Compound & Space group & Theory & SOC-induced valence-band spin splitting [meV] & k-linear spin-splitting coefficient of the valence band [eV Å] & Conduction band spin-splitting energy [meV] & CB spin-splitting coefficient α [eV Å] \\
\hline
tantalum(V) bromide & C2/m & r2SCAN + SOC & 0.00 & 0.00 & 0.00 & 0.00 \\
C$_{10}$H$_{10}$Br$_2$Cu$_2$N$_2$ & P-1 & r2SCAN + SOC & 0.00 & 0.00 & 0.00 & 0.00 \\